First-principles data

| crystal | space group | theory | magnetization M [μB/atom] |
|---|---|---|---|
| Tl5P3O10 | #5 | r²SCAN+rVV10 | 0.00 |
| Cs3FeAuO4 | C2/c | DFT-r2SCAN | 0.00 |
| LuNaO2 | #166 | DFT-r2SCAN | 0.00 |
| RuAgF6 | #132 | DFT-r2SCAN | 0.00 |
| ε-In2S3 | - | r²SCAN+rVV10 | 0.00 |
| Ba2Be4Al2O9 | P3 | DFT-r2SCAN | 0.00 |
| ReRuCl6 | #58 | r²SCAN+rVV10 | 0.00 |
| FeTcCeB6 | #44 | DFT-r2SCAN | 0.00 |
| CrFe3O6 | #9 | r²SCAN+U | 0.00 |
| K2S | Fm-3m | DFT-PBE | 0.00 |
| LaB2N3 | #189 | DFT-r2SCAN | 0.00 |
| YCs3Br6 | #14 | DFT-r2SCAN | 0.00 |